DFT results

tetragonal NbMnPd6 (P4/mmm) by r2SCAN + spin-orbit coupling => spin magnetization 0.45 T